First-principles data

r2SCAN meta-GGA gives SrIn2Sn2 (R-3m) a cell volume V (hexagonal axes) of 449.7 Å³ and a number of formula units Z of 3.

DFT (PBEsol) predicts that PdSr2 (#139) has a unit cell volume (6 atoms) of 197.9 Å³.

DFT-LDA gives InB3AsPSb2 (#1) a conventional cell volume (8 atoms) of 142.0 Å³.

PET-OMat-S (machine-learned potential) predicts that CoPSe (#198) has a cell volume V (Z = 4) of 175.0 Å³.

PET-MAD-S 1.6+D3(BJ) (machine-learned potential) predicts that rocksalt NaBr (#225) has a volume of the unit cell of 204.3 Å³ and a number of atoms in the cell of 8.

DFT (PBEsol) gives Ga8P7As (F-43m) a unit-cell volume of 1306 Å³, a number of formula units Z of 4 and a volume per atom of 20.41 Å³.

r2SCAN+D3(BJ)-ATM+SOC gives ZrHf2S6 (#8) a volume of the conventional unit cell (Z = 2) of 401.8 Å³ and a volume per atom of 22.32 Å³.

r2SCAN meta-GGA predicts that ZrTiAl (P63/mmc) has a conventional cell volume (Z = 2) of 111.2 Å³ and a volume per atom of 18.53 Å³.